DFT results

Na2CoPt2O6 (space group C2/m, monoclinic); HSE06; max abs(m) in Co atomic spheres 2.61 μ_B
Mn5Fe(PO4)6 (space group P1, triclinic); HSE06; max abs(m) in Mn atomic spheres 4.30 μ_B; max abs(m) in Fe atomic spheres 4.04 μ_B
Y2MgCrO6 (space group P-1, triclinic); HSE06; max abs(m) in Cr atomic spheres 1.67 μ_B
Mg30CoCrO32 (space group P4/mmm, tetragonal); HSE06; max abs(m) in Cr atomic spheres 2.46 μ_B; max abs(m) in Co atomic spheres 1.86 μ_B
TlWBr3Cl3 (space group Cm, monoclinic); HSE06; max abs(m) in W atomic spheres 0.59 μ_B
Cu2HgI5 (space group P1); HSE06; max abs(m) in Cu atomic spheres 0.35 μ_B
Ce4Ga2O4S5 (space group P1, triclinic); HSE06; max abs(m) in Ce atomic spheres 0.88 μ_B; max abs(m) in Ga atomic spheres 0.14 μ_B; max abs(m) in S atomic spheres 0.12 μ_B
Mo9O25 (space group Pc, monoclinic); HSE06; max abs(m) in Mo atomic spheres 0.90 μ_B
Cu2Mo(NH3)4(CN)8 (space group Fdd2, orthorhombic); HSE06; max abs(m) in Cu atomic spheres 0.74 μ_B
C20H40CuN6O6 (space group P-1, triclinic); HSE06; max abs(m) in Cu atomic spheres 0.67 μ_B
BiCrIrO6 (space group P42nm); HSE06; max abs(m) in Cr atomic spheres 2.42 μ_B; max abs(m) in Ir atomic spheres 0.48 μ_B
NaW6CCl18 (space group P1, triclinic); HSE06; max abs(m) in W atomic spheres 0.88 μ_B
Pb2VOF6 (space group C2/c); HSE06; max abs(m) in V atomic spheres 0.73 μ_B
Li3Ni3IO8 (space group R-3m, rhombohedral); HSE06; max abs(m) in Ni atomic spheres 1.70 μ_B; max abs(m) in O atomic spheres 0.14 μ_B
KVCl5 (space group Imm2, orthorhombic); HSE06; max abs(m) in V atomic spheres 0.92 μ_B
FrGdMo2O8 (space group P-3m1, trigonal); HSE06; max abs(m) in Gd atomic spheres 6.87 μ_B